DFT results

formula	symmetry	theory	remark	result
Ta2TiC3	Immm	DFT (PBE)	-	volume of the conventional unit cell 130.9 Å³; number of formula units Z 2
triclinic C20H19O4NS	P1	r2SCAN+D4	-	volume of the conventional unit cell (Z = 1) 436.0 Å³; volume per atom 9.690 Å³
monoclinic SnGeSi2C4	Pm	PET-MAD-S 1.6 (machine-learned potential)	-	volume of the conventional unit cell 97.33 Å³; number of formula units Z 1
CrTi3S6	R-3	r2SCAN meta-GGA	-	volume of the conventional unit cell (hexagonal axes, Z = 3) 531.3 Å³
MnO	P-6m2	r2SCAN+U	-	volume of the conventional unit cell (Z = 8) 176.2 Å³
cubic Hf4AgAu3Cu16	P-43m	MACE-MPA-0 (machine-learned potential)	-	volume of the conventional unit cell (Z = 1) 335.8 Å³; volume per atom 13.99 Å³
ZrRu3C	Pm-3m	DFT (PBEsol)	-	volume of the conventional unit cell 66.35 Å³; number of formula units Z 1
orthorhombic Hf2ZrTiO8	Cmm2	r2SCAN meta-GGA	-	volume of the conventional unit cell 288.5 Å³; number of formula units Z 2; volume per atom 12.02 Å³
monoclinic Ba2Mg2Au2SiGe3	C2	DFT (PBEsol)	doubtful: it relaxed to a cell whose proportions differ from the given one's by over 8%	volume of the conventional unit cell 447.3 Å³; number of atoms in the cell 20
tetragonal Zr3TiO8	I-42m	DFT (PBEsol)	-	volume of the conventional unit cell 262.2 Å³; number of formula units Z 2; volume per atom 10.93 Å³
rhombohedral Zn2SeTe	R3m	SCAN	-	volume of the conventional unit cell (hexagonal axes) 304.1 Å³; number of formula units Z 3; volume per atom 25.34 Å³
tetragonal La2InGa	P4/mmm	SCAN	-	volume of the conventional unit cell (4 atoms) 115.0 Å³
triclinic NaLiH2Se2	P1	r2SCAN meta-GGA	-	volume of the conventional unit cell 126.2 Å³; number of formula units Z 1; volume per atom 21.03 Å³
LaRh4As3	P4/mmm	r2SCAN meta-GGA	-	volume of the conventional unit cell 142.6 Å³; number of formula units Z 1
triclinic Rb3SbTe4	P1	r2SCAN+rVV10	-	volume of the conventional unit cell (8 atoms) 341.6 Å³
triclinic CoTa2F12·2H2O	P-1	r2SCAN+rVV10	-	volume of the conventional unit cell (42 atoms) 500.6 Å³; volume per atom 11.92 Å³